Computed values

SrPtBr$_{6}$ in R$\bar{3}$ | AM05 | lowest optical phonon at the zone centre (negative if imaginary) 53.26 cm⁻¹